monoclinic GdNaI4 [No. 10] | PBEsol, at the ground state's structure | estimated depth of Ce³⁺'s 5d level below the conduction band: 0.75 eV